DFT results

formula; space group; theory; remark; result
Ba6Si2O; P21/c; r2SCAN; -; "conventional cell volume (18 atoms) 678.4 Å³; volume per atom 37.69 Å³"
Li₂Cu₂TiS₄; #121; PBEsol; -; conventional cell volume (18 atoms) 332.1 Å³
IrMn₃N; #221; PBEsol; doubtful; "unit cell volume 51.28 Å³; number of formula units Z 1"
ZnBi₂TiO₆; #123; LDA; -; unit cell volume (Z = 1) 116.6 Å³
Al₅GaN₆; #156; PBEsol; -; cell volume V (12 atoms) 127.4 Å³
B2 MnZn; Pm-3m; PBE; -; "conventional cell volume (2 atoms) 27.69 Å³; volume per atom 13.85 Å³"
NaFe₃O₅; #58; r2SCAN+U; -; "unit cell volume 389.9 Å³; number of atoms in the cell 36; volume per atom 10.83 Å³"
(CH₃NH₃)₂HgCl₄; #64; HSE06+D3; -; "cell volume 1094 Å³; number of atoms in the cell 84; volume per atom 13.02 Å³"
CaAgZn; C2/m; PBEsol; -; "conventional cell volume (Z = 4) 252.7 Å³; volume per atom 21.06 Å³"
Mg₂Cd₃S₄Te; #160; r2SCAN; -; "unit-cell volume (hexagonal axes) 789.4 Å³; number of formula units Z 3"
CrPd₂Zn₆; #12; PBEsol; -; "unit cell volume 250.7 Å³; number of atoms in the cell 18; volume per atom 13.93 Å³"
Ta₂MoCN₂; #156; r2SCAN; -; "volume of the unit cell (Z = 1) 64.02 Å³; volume per atom 10.67 Å³"
CaAlON; #156; r2SCAN; -; unit cell volume (Z = 1) 49.08 Å³
BaPt₅; #191; PET-MAD-S 1.6 (machine-learned potential); -; "volume of the conventional unit cell 115.8 Å³; number of atoms in the cell 6; volume per atom 19.31 Å³"
CsIrTe₂; #164; r2SCAN+D3(BJ)-ATM; -; "cell volume V (Z = 1) 123.1 Å³; volume per atom 30.78 Å³"
HfSi2CGe2; P3m1; PBEsol; doubtful: the cells may differ in a second way, such as a distortion that only some of them made, so their differences needn't come from the stated change; "volume of the conventional unit cell 97.15 Å³; number of atoms in the cell 6"